When BaCs2I4 in C2/m is calculated with r2SCAN with spin–orbit coupling, the valence-band spin splitting is 0.00 meV, the valence-band linear Rashba/Dresselhaus spin-splitting coefficient is 0.00 eV Å, the magnitude of the conduction-band spin splitting is 0.00 meV and the CB spin-splitting coefficient α is 0.00 eV Å. When Ti3Y4O12 in P-1 is calculated with r2SCAN with spin–orbit coupling, the valence-band spin splitting is 0.00 meV, the valence-band linear Rashba/Dresselhaus spin-splitting coefficient is 0.00 eV Å, the magnitude of the conduction-band spin splitting is 0.00 meV and the CB spin-splitting coefficient α is 0.00 eV Å. When Ga2MgTe2Se2 in P1 is calculated with r2SCAN with spin–orbit coupling, the valence-band spin splitting is 10 meV, the valence-band linear Rashba/Dresselhaus spin-splitting coefficient is 0.24 eV Å, the magnitude of the conduction-band spin splitting is 6 meV and the CB spin-splitting coefficient α is 0.28 eV Å. We ran r2SCAN with spin–orbit coupling on C14H10FN3O in P-1 and found that its valence-band spin splitting is 0.00 meV, its valence-band linear Rashba/Dresselhaus spin-splitting coefficient is 0.00 eV Å, its magnitude of the conduction-band spin splitting is 0.00 meV and its CB spin-splitting coefficient α is 0.00 eV Å. We ran r2SCAN with spin–orbit coupling on LiPtF5 in C2/c and found that its valence-band spin splitting is 0.00 meV, its valence-band linear Rashba/Dresselhaus spin-splitting coefficient is 0.00 eV Å, its magnitude of the conduction-band spin splitting is 0.00 meV and its CB spin-splitting coefficient α is 0.00 eV Å. We ran r2SCAN with spin–orbit coupling on Ag2As3 in C2/m and found that its valence-band spin splitting is 0.00 meV, its valence-band linear Rashba/Dresselhaus spin-splitting coefficient is 0.00 eV Å, its magnitude of the conduction-band spin splitting is 0.00 meV and its CB spin-splitting coefficient α is 0.00 eV Å. We ran r2SCAN with spin–orbit coupling on lithium chlorosulfonate (LiSO3Cl) in C2/m and found that its valence-band spin splitting is 0.00 meV, its valence-band linear Rashba/Dresselhaus spin-splitting coefficient is 0.00 eV Å, its magnitude of the conduction-band spin splitting is 0.00 meV and its CB spin-splitting coefficient α is 0.00 eV Å. We ran r2SCAN with spin–orbit coupling on Cd2(BO3)(OH)·H2O in P1 and found that its valence-band spin splitting is 4 meV and its magnitude of the conduction-band spin splitting is 0.00 meV. When AgKS2O7 in P-1 is calculated with r2SCAN with spin–orbit coupling, the valence-band spin splitting is 0.00 meV, the valence-band linear Rashba/Dresselhaus spin-splitting coefficient is 0.00 eV Å, the magnitude of the conduction-band spin splitting is 0.00 meV and the CB spin-splitting coefficient α is 0.00 eV Å. We ran r2SCAN with spin–orbit coupling on C15H10ClNO4S in P-1 and found that its valence-band spin splitting is 0.00 meV, its valence-band linear Rashba/Dresselhaus spin-splitting coefficient is 0.00 eV Å, its magnitude of the conduction-band spin splitting is 0.00 meV and its CB spin-splitting coefficient α is 0.00 eV Å. When NbSbO4 in P-1 is calculated with r2SCAN with spin–orbit coupling, the valence-band spin splitting is 0.00 meV, the valence-band linear Rashba/Dresselhaus spin-splitting coefficient is 0.00 eV Å, the magnitude of the conduction-band spin splitting is 0.00 meV and the CB spin-splitting coefficient α is 0.00 eV Å. We ran r2SCAN with spin–orbit coupling on C16H14N4O2 in P-1 and found that its valence-band spin splitting is 0.00 meV, its valence-band linear Rashba/Dresselhaus spin-splitting coefficient is 0.00 eV Å, its magnitude of the conduction-band spin splitting is 0.00 meV and its CB spin-splitting coefficient α is 0.00 eV Å. We ran r2SCAN with spin–orbit coupling on Sn2ScCuS5 in Cmc21 and found that its valence-band spin splitting is 0.00 meV, its valence-band linear Rashba/Dresselhaus spin-splitting coefficient is 0.15 eV Å and its magnitude of the conduction-band spin splitting is 4 meV. When ThGaNaCl6 in P42nm is calculated with r2SCAN with spin–orbit coupling, the valence-band spin splitting is 7 meV and the magnitude of the conduction-band spin splitting is 15 meV. When InKCs2I4 in P2/m is calculated with r2SCAN with spin–orbit coupling, the valence-band spin splitting is 0.00 meV, the valence-band linear Rashba/Dresselhaus spin-splitting coefficient is 0.00 eV Å, the magnitude of the conduction-band spin splitting is 0.00 meV and the CB spin-splitting coefficient α is 0.00 eV Å. We ran r2SCAN with spin–orbit coupling on C2H9N4O4PS in P-1 and found that its valence-band spin splitting is 0.00 meV, its valence-band linear Rashba/Dresselhaus spin-splitting coefficient is 0.00 eV Å, its magnitude of the conduction-band spin splitting is 0.00 meV and its CB spin-splitting coefficient α is 0.00 eV Å. When Cs2Rb4Be2O5 in C2/m is calculated with r2SCAN with spin–orbit coupling, the valence-band spin splitting is 0.00 meV, the valence-band linear Rashba/Dresselhaus spin-splitting coefficient is 0.00 eV Å, the magnitude of the conduction-band spin splitting is 0.00 meV and the CB spin-splitting coefficient α is 0.00 eV Å. We ran r2SCAN with spin–orbit coupling on Ca2Si5N8 in P21 and found that its valence-band spin splitting is 2 meV and its magnitude of the conduction-band spin splitting is 0.00 meV. We ran r2SCAN with spin–orbit coupling on boron thiophosphate (BPS4) in I222 and found that its valence-band spin splitting is 0.00 meV and its magnitude of the conduction-band spin splitting is 1 meV. We ran r2SCAN with spin–orbit coupling on ScAuO2 in R-3m and found that its valence-band spin splitting is 0.00 meV, its valence-band linear Rashba/Dresselhaus spin-splitting coefficient is 0.00 eV Å, its magnitude of the conduction-band spin splitting is 0.00 meV and its CB spin-splitting coefficient α is 0.00 eV Å. We ran r2SCAN with spin–orbit coupling on Na3Cs2Br5 in C2/m and found that its valence-band spin splitting is 0.00 meV, its valence-band linear Rashba/Dresselhaus spin-splitting coefficient is 0.00 eV Å, its magnitude of the conduction-band spin splitting is 0.00 meV and its CB spin-splitting coefficient α is 0.00 eV Å. When GaAlS3 in P21/m is calculated with r2SCAN with spin–orbit coupling, the valence-band spin splitting is 0.00 meV, the valence-band linear Rashba/Dresselhaus spin-splitting coefficient is 0.00 eV Å, the magnitude of the conduction-band spin splitting is 0.00 meV and the CB spin-splitting coefficient α is 0.00 eV Å. We ran r2SCAN with spin–orbit coupling on PbNa4Cl6 in Cmcm and found that its valence-band spin splitting is 0.00 meV, its valence-band linear Rashba/Dresselhaus spin-splitting coefficient is 0.00 eV Å, its magnitude of the conduction-band spin splitting is 0.00 meV and its CB spin-splitting coefficient α is 0.00 eV Å. When AuCsP in Cmce is calculated with r2SCAN with spin–orbit coupling, the valence-band spin splitting is 0.00 meV, the valence-band linear Rashba/Dresselhaus spin-splitting coefficient is 0.00 eV Å, the magnitude of the conduction-band spin splitting is 0.00 meV and the CB spin-splitting coefficient α is 0.00 eV Å. When Hf3O3N2 in Cm is calculated with r2SCAN with spin–orbit coupling, the valence-band spin splitting is 43 meV and the magnitude of the conduction-band spin splitting is 0.00 meV. When cadmium selenite (CdSeO3) in Pnma is calculated with r2SCAN with spin–orbit coupling, the valence-band spin splitting is 0.00 meV, the valence-band linear Rashba/Dresselhaus spin-splitting coefficient is 0.00 eV Å, the magnitude of the conduction-band spin splitting is 0.00 meV and the CB spin-splitting coefficient α is 0.00 eV Å. When Tl3CeCl7 in Cm is calculated with r2SCAN with spin–orbit coupling, the valence-band spin splitting is 0.00 meV and the magnitude of the conduction-band spin splitting is 8 meV. We ran r2SCAN with spin–orbit coupling on Ba2InO3Cl in P4/nmm and found that its valence-band spin splitting is 0.00 meV, its valence-band linear Rashba/Dresselhaus spin-splitting coefficient is 0.00 eV Å, its magnitude of the conduction-band spin splitting is 0.00 meV and its CB spin-splitting coefficient α is 0.00 eV Å. When Te2SO7 in Pmn21 is calculated with r2SCAN with spin–orbit coupling, the valence-band spin splitting is 1 meV, the valence-band linear Rashba/Dresselhaus spin-splitting coefficient is 0.06 eV Å and the magnitude of the conduction-band spin splitting is 4 meV. When barium yttrium oxide (BaY2O4) in Pnma is calculated with r2SCAN with spin–orbit coupling, the valence-band spin splitting is 0.00 meV, the valence-band linear Rashba/Dresselhaus spin-splitting coefficient is 0.00 eV Å, the magnitude of the conduction-band spin splitting is 0.00 meV and the CB spin-splitting coefficient α is 0.00 eV Å. When Na2ZnPO5H in P21/c is calculated with r2SCAN with spin–orbit coupling, the valence-band spin splitting is 0.00 meV, the valence-band linear Rashba/Dresselhaus spin-splitting coefficient is 0.00 eV Å, the magnitude of the conduction-band spin splitting is 0.00 meV and the CB spin-splitting coefficient α is 0.00 eV Å. When ThPbLi2Cl8 in P-1 is calculated with r2SCAN with spin–orbit coupling, the valence-band spin splitting is 0.00 meV, the valence-band linear Rashba/Dresselhaus spin-splitting coefficient is 0.00 eV Å, the magnitude of the conduction-band spin splitting is 0.00 meV and the CB spin-splitting coefficient α is 0.00 eV Å.